First-principles data

Within r²SCAN+SOC, YFeO4 (I41/amd) is found to have a magnetocrystalline anisotropy K of -2.67 MJ/m³, a magnetic anisotropy energy (MAE) of -1.3 meV per magnetic atom and a net spin magnetization of 0.44 T.